Computed values

* ordered Ba0.25Ca0.75Se (#194): r²SCAN+rVV10 mean Bader charge (Ba) 1.39 e, mean Bader charge (Ca) 1.51 e, mean Bader charge (Se) -1.48 e
* Mo2Rh5Pt2 (#12): r²SCAN mean Bader charge (Mo) 0.98 e, mean Bader charge (Rh) -0.25 e, mean Bader charge (Pt) -0.36 e
* CeHPo (#187): r²SCAN mean Bader charge (Ce) 1.65 e, mean Bader charge (H) -0.63 e, mean Bader charge (Po) -1.02 e
* Ba2CaAu3Sn4 (P-4m2): r²SCAN mean Bader charge (Ba) 1.29 e, mean Bader charge (Ca) 1.36 e, mean Bader charge (Au) -1.08 e, mean Bader charge (Sn) -0.18 e
* ordered SrIn0.5Ga1.5Al2 (#115): r²SCAN mean Bader charge (Sr) 1.36 e, mean Bader charge (In) -1.00 e, mean Bader charge (Ga) -1.60 e, mean Bader charge (Al) 0.78 e
* Cs4ZnGe2O7 (#2): r²SCAN mean Bader charge (Cs) 0.86 e, mean Bader charge (Zn) 1.23 e, mean Bader charge (Ge) 2.38 e, mean Bader charge (O) -1.35 e
* Ba2Pt3CuGa4 (#115): r²SCAN mean Bader charge (Ba) 1.29 e, mean Bader charge (Pt) -1.26 e, mean Bader charge (Cu) -0.24 e, mean Bader charge (Ga) 0.36 e
* Sc5CoAu2 (#55): r²SCAN mean Bader charge (Sc) 1.45 e, mean Bader charge (Co) -2.61 e, mean Bader charge (Au) -2.31 e
* Ba2LaFe3O9 (#164): r²SCAN+U mean Bader charge (Ba) 1.57 e, mean Bader charge (La) 2.20 e, mean Bader charge (Fe) 1.92 e, mean Bader charge (O) -1.23 e
* Sc4Rh2Ag (R-3m): r²SCAN mean Bader charge (Sc) 1.49 e, mean Bader charge (Rh) -2.39 e, mean Bader charge (Ag) -1.19 e
* TmZnSn2 (#129): r²SCAN mean Bader charge (Tm) 1.47 e, mean Bader charge (Zn) -0.19 e, mean Bader charge (Sn) -0.64 e
* Mn3GeN (#63): r²SCAN mean Bader charge (Mn) 0.87 e, mean Bader charge (Ge) -0.95 e, mean Bader charge (N) -1.64 e
* Zr2FePdSb2 (#122): r²SCAN mean Bader charge (Zr) 1.53 e, mean Bader charge (Fe) -0.79 e, mean Bader charge (Pd) -1.18 e, mean Bader charge (Sb) -0.55 e
* filled skutterudite SrRu4As12: r²SCAN mean Bader charge (Sr) 1.45 e, mean Bader charge (Ru) -0.07 e, mean Bader charge (As) -0.10 e
* RhNb3(PO4)6 (R3): r²SCAN mean Bader charge (Rh) 1.64 e, mean Bader charge (Nb) 3.03 e, mean Bader charge (P) 3.91 e, mean Bader charge (O) -1.42 e
* Ag8Zn4In (#12): r²SCAN mean Bader charge (Ag) -0.17 e, mean Bader charge (Zn) 0.27 e, mean Bader charge (In) 0.30 e